{"compound": "Ge2ON2(110) (Cmc2_1)/LaN(100) (Fm-3m) stack", "method": "r²SCAN+rVV10 with HSE06 band edges", "valence band discontinuity ΔEv (positive if higher in the film) [eV]": -1.90, "conduction band discontinuity ΔEc (positive if higher in the film) [eV]": 1.91}
{"compound": "Pmn21 Cu2CdSiSe4(010) on P63mc CdS(10-10)", "method": "r²SCAN+rVV10 with HSE06 band edges", "valence band discontinuity ΔEv (positive if higher in the film) [eV]": 0.75, "conduction band discontinuity ΔEc (positive if higher in the film) [eV]": 0.13}
{"compound": "InP(100) (F-43m)/GaAs(100) (F-43m) stack, fit 2", "method": "r²SCAN+rVV10 with dielectric-dependent hybrid r²SCAN band edges", "valence band discontinuity ΔEv (positive if higher in the film) [eV]": -0.42}
{"compound": "Bi2TeO5(100) (Aem2)/Ga2AsP(112) (P-4m2) [zincblende (110)] stack, fit 2", "method": "r²SCAN+rVV10 with HSE06 band edges", "valence band discontinuity ΔEv (positive if higher in the film) [eV]": -1.90, "conduction band discontinuity ΔEc (positive if higher in the film) [eV]": -0.569}
{"compound": "ScPtSb(110) (F-43m)/As2Se3(010) (P2_1/c) stack", "method": "r²SCAN+rVV10 with HSE06 band edges", "valence band discontinuity ΔEv (positive if higher in the film) [eV]": 1.29, "conduction band discontinuity ΔEc (positive if higher in the film) [eV]": 0.11}
{"compound": "Fm-3m SrCl2(111) on P-3m1 HfS2(0001)", "method": "r²SCAN+rVV10 with HSE06 band edges", "valence band discontinuity ΔEv (positive if higher in the film) [eV]": -1.45, "conduction band discontinuity ΔEc (positive if higher in the film) [eV]": 3.35}
{"compound": "P-4m2 InGaAs2(100) [zincblende (110)] on P42/mnm MgF2(110)", "method": "r²SCAN+rVV10 with HSE06 band edges", "valence band discontinuity ΔEv (positive if higher in the film) [eV]": 6.40, "conduction band discontinuity ΔEc (positive if higher in the film) [eV]": -2.67}
{"compound": "Ge(100) (Fd-3m)/BaSrTi2O6(110) (I4mm) [perovskite (100)] stack", "method": "r²SCAN+rVV10 with HSE06 band edges", "valence band discontinuity ΔEv (positive if higher in the film) [eV]": 3.22, "conduction band discontinuity ΔEc (positive if higher in the film) [eV]": 0.59}
{"compound": "Cs2Se3(010) (Cmc2_1)/GaAs(100) (F-43m) stack", "method": "r²SCAN+rVV10 with HSE06 band edges", "valence band discontinuity ΔEv (positive if higher in the film) [eV]": -0.838, "conduction band discontinuity ΔEc (positive if higher in the film) [eV]": -0.506}
{"compound": "CdTe(110) (F-43m)/CaPtF6(01-12) (R-3) stack", "method": "r²SCAN+rVV10 with HSE06 band edges", "valence band discontinuity ΔEv (positive if higher in the film) [eV]": 3.73, "conduction band discontinuity ΔEc (positive if higher in the film) [eV]": 0.37}
{"compound": "LiF(100) (Fm-3m)/CaSnO3(10-14) (R-3) stack", "method": "r²SCAN+rVV10 with HSE06 band edges", "valence band discontinuity ΔEv (positive if higher in the film) [eV]": -2.55, "conduction band discontinuity ΔEc (positive if higher in the film) [eV]": 4.49}
{"compound": "RuSi(110) (P2_13)/AlInAs2(112) (P-4m2) [zincblende (110)] stack", "method": "r²SCAN+rVV10 with HSE06 band edges", "valence band discontinuity ΔEv (positive if higher in the film) [eV]": 0.83, "conduction band discontinuity ΔEc (positive if higher in the film) [eV]": 0.12}